Simulation summary

Calculations on AgSbSe2 [I41/amd] with r²SCAN yield an average imaginary part of the interband relative permittivity (800–2500 nm) of 41.
Calculations on ThSe (100) deposited on CdP2 (100) with r2SCAN+rVV10 yield a minimum interfacial distance of 2.78 angstrom and a potential step due to the interface dipole of -0.81 eV.
With DD-RSH-CAM, we obtain for Si on the Ga site (Si_Ga) in monoclinic ordered AgGaTe0.5Se1.5 [C2, #5] a (+/0) thermodynamic transition level above the valence band edge of 1.74 eV and a (+/0) thermodynamic transition level below the conduction band edge of 0.01 eV.
With r²SCAN, we obtain for hexagonal Hf4AlC2O [P-6m2, #187] a Fermi-level DOS projected onto Hf 5d orbitals (per eV per Hf atom) of 0.46, a Fermi-level DOS projected onto Al 3p orbitals (per eV per Al atom) of 0.14, a Fermi-level DOS projected onto C 2p orbitals (per eV per C atom) of 0.032 and a Fermi-level DOS projected onto O 2p orbitals (per eV per O atom) of 0.028.
Calculations on KCuTe [P63/mmc] with r2SCAN+rVV10 yield an average self-force constant of K of 32 N/m, an average self-force constant of Cu of 67 N/m and an average self-force constant of Te of 105 N/m.
Calculations on the (010) surface plane of orthorhombic Mg4La2PtPd [Amm2, #38] (8.5 Å thin film) with HISS (remark: doubtful: it includes the strain energy of another functional's geometry) yield a γ_surf of 1.02 J/m².
Calculations on rhombohedral ScTi4N5 [R-3m, #166] with r²SCAN yield a mean atomic volume of 9.8 A^3/atom.
Calculations on monoclinic BaCuNpSe3 [P21/m, #11] with r2SCAN+rVV10 yield a conduction-band effective mass of 0.39 m_e.
With r²SCAN, we obtain for Ag4Zn7Ga [P-3m1] an imaginary part of the interband dielectric function at 0.5 eV of 167, an imaginary part of the interband dielectric function at 0.75 eV of 95, an imaginary part of the interband dielectric function at 1 eV of 44, an imaginary part of the interband dielectric function at 1.25 eV of 26, an imaginary part of the interband dielectric function at 1.5 eV of 19 and an imaginary part of the interband dielectric function at 2 eV of 16.
With HSE06, we obtain for orthorhombic Sc2AgMg [Cmcm, #63] a calculated energy band gap of 0.00 eV.
With r²SCAN, we obtain for tetragonal MgHfRh4Zn2 [P4/mmm, #123] a D(EF) with spin-orbit interaction of 0.35 per eV per atom and an E_coh with spin-orbit coupling of 4.68 eV atom⁻¹.
Calculations on Li (110) on W-terminated WC (0001) with r2SCAN+rVV10 yield a work of separation W_sep of 2.18 J/m², a min(W_sep, 2γ_metal) of 1.10 J/m², a θc of 0 ° and a film–substrate separation of 2.45 angstrom.